Calculated properties

Tl2AgAsS4 (I-42m), gap: HSE06, wavelength: 589, thickness: 500 by r2SCAN+rVV10 with independent particles and HSE06's gap, where absorption reaches 1 per μm => threshold energy hν for an absorption coefficient of 1 per micron 1.96 eV
CsAuSe3 (C2/c) by an independent-particle absorption spectrum (r2SCAN+rVV10, shifted to HSE06's gap) (remark: by direct transitions alone, 0.35 eV above the indirect gap) => threshold energy hν for an absorption coefficient of 1 per micron 2.09 eV
NaCuO2 (Cmcm) by r2SCAN with independent particles and HSE06's gap, where absorption reaches 1 per μm (remark: by direct transitions alone, 0.73 eV above the indirect gap) => threshold energy hν for an absorption coefficient of 1 per micron 3.21 eV
hexagonal La2O2S, gap: HSE06, wavelength: 532, thickness: 500 by r2SCAN+rVV10 with independent particles and HSE06's gap, where absorption reaches 1 per μm (remark: by direct transitions alone, 0.53 eV above the indirect gap) => threshold energy hν for an absorption coefficient of 1 per micron 4.66 eV
olivine-type Ca2SnS4 by r2SCAN+rVV10 with independent particles and HSE06's gap, where absorption reaches 1 per μm => threshold energy hν for an absorption coefficient of 1 per micron 3.44 eV
TeBr2Cl2 (I-42m) by r2SCAN+rVV10 with independent particles and HSE06's gap, where absorption reaches 1 per μm (remark: by direct transitions alone, 0.04 eV above the indirect gap) => threshold energy hν for an absorption coefficient of 1 per micron 3.52 eV
Cs2P3 (Fmmm), gap: HSE06, wavelength: 589, thickness: 500 by r2SCAN with independent particles and HSE06's gap, where absorption reaches 1 per μm (remark: by direct transitions alone, 0.43 eV above the indirect gap) => threshold energy hν for an absorption coefficient of 1 per micron 1.81 eV
K4SeS (I4_1/amd) by r2SCAN with independent particles and HSE06's gap, where absorption reaches 1 per μm => threshold energy hν for an absorption coefficient of 1 per micron 3.30 eV
KBa3SnSb (Pmc2_1), gap: G0W0, wavelength: 1064, thickness: 500 by r2SCAN+rVV10 with independent particles and G0W0's gap, where absorption reaches 1 per μm (remark: by direct transitions alone, 0.19 eV above the indirect gap) => threshold energy hν for an absorption coefficient of 1 per micron 0.96 eV
NaVO2(OH)2 (Fdd2), gap: HSE06, wavelength: 589, thickness: 500 by r2SCAN with independent particles and HSE06's gap, where absorption reaches 1 per μm => threshold energy hν for an absorption coefficient of 1 per micron 5.26 eV
chalcopyrite CaGeN2 by r2SCAN with independent particles and HSE06's gap, where absorption reaches 1 per μm => threshold energy hν for an absorption coefficient of 1 per micron 4.10 eV
IrSi3As3 (Cm), gap: HSE06, wavelength: 589, thickness: 500 by r2SCAN+rVV10 with independent particles and HSE06's gap, where absorption reaches 1 per μm (remark: by direct transitions alone, 0.52 eV above the indirect gap) => threshold energy hν for an absorption coefficient of 1 per micron 2.07 eV
Na4ZnPCl3 (P-3m1) by r2SCAN+rVV10 with independent particles and HSE06's gap, where absorption reaches 1 per μm (remark: by direct transitions alone, 0.07 eV above the indirect gap) => threshold energy hν for an absorption coefficient of 1 per micron 2.41 eV
CaZnTi2O6 (P4_2mc) by r2SCAN with independent particles and HSE06's gap, where absorption reaches 1 per μm (remark: 0.34 eV above the gap) => threshold energy hν for an absorption coefficient of 1 per micron 3.96 eV
CaMgGe (P4/nmm) by r2SCAN with independent particles and G0W0's gap, where absorption reaches 1 per μm (remark: by direct transitions alone, 0.21 eV above the indirect gap) => threshold energy hν for an absorption coefficient of 1 per micron 0.87 eV
KAgBeF4 (I-4) by an independent-particle absorption spectrum (r2SCAN+rVV10, shifted to HSE06's gap) (remark: by direct transitions alone, 0.99 eV above the indirect gap) => threshold energy hν for an absorption coefficient of 1 per micron 5.80 eV